Computed values

We ran HSE06 on Ir6Zn3Al2Ga in Cmmm and found that its unit cell volume is 323.7 Å³ and its number of formula units Z is 2.
We ran PBE on HfTi3Si3Ge in Pm and found that its conventional cell volume (8 atoms) is 126.7 Å³.
We ran MS0 on CsLuSe2 in P-3m1, No. 164 and found that its volume of the unit cell (4 atoms) is 127.2 Å³.
We ran PBEsol on HfAu5Zn4 in P4/mmm, No. 123 and found that its unit-cell volume is 159.8 Å³, its number of atoms in the cell is 10 and its volume per atom is 15.98 Å³.